Computed values

| Crystal | Space group | Functional | Result |
|---|---|---|---|
| orthorhombic AlPN2 | Amm2 | PBE+D3(BJ) | unit cell volume (Z = 6) 282.1 Å³ |
| LaRu2Si2 | I4/mmm | LAK | unit cell volume 183.2 Å³; number of atoms in the cell 10; volume per atom 18.32 Å³ |